Calculated properties

* CsH4K3O4 (space group No. 1): r2SCAN+D3(BJ) electron effective mass 0.44 m0
* PbS (space group Cmcm): r2SCAN and r2SCAN+rVV10 high-frequency dielectric constant 12.1, refractive index n 3.48, linear birefringence 0.662, sub-bandgap reflectance 0.306, electronic polarizability αe 9.70 Å³ per formula unit, highest polar LO phonon frequency 269 cm^-1 [measured: PbS (Fm-3m): zone-centre LO phonon = 204.8 cm⁻¹ (300 K); PbS (phase not stated): electronic permittivity = 17.2 (optical frequency); PbS (rock salt, Fm-3m): refractive index = 4.1 (300 K)]
* TlPb2NpCl8 (space group Pmmm): r2SCAN+rVV10 shifted to the HSE06 gap direct optical absorption onset E_onset at 1 μm⁻¹ 3.60 eV, calculated onset–gap separation (E_onset − E_gap) 0.43 eV, direct optical absorption onset E_onset at 10 μm⁻¹ 5.81 eV, α_dir(589 nm) 0.00 per μm, ideal solar cell efficiency η (thickness L = 0.5 μm, direct absorption) 1.1 %
* Cu2GeMgTe4 (space group No. 121): HSE06 + spin-orbit coupling intrinsic S at 600 K -63 μV K⁻¹, intrinsic S at 900 K 0 μV K⁻¹
* InO4Pu (space group No. 65): DFT-r2SCAN E_above_hull 60 meV/atom, cohesive energy Ec 5.34 eV per atom, calculated density 8.56 g cm⁻³, ΔEf with SOC -2.564 eV per atom
* Sc3InN(111)/thallium fluoride (001) stack: r2SCAN+rVV10 (remark: this method failed a lab check: work of separation) work of separation 1.35 J m⁻²
* RuSiZn2 (space group No. 194): DFT-r2SCAN L* (CIELAB colour) 73, color coordinate a* -3, color parameter b* 1, C* 3
* Ag3CrF6 (space group No. 167): r2SCAN+U and HSE06 frequency ω of the strongest infrared-active mode 498 cm^-1, integrated molar absorption coefficient of the strongest IR band 677 km/mol, total IR intensity 2326 km/mol, highest polar LO phonon frequency 582 cm^-1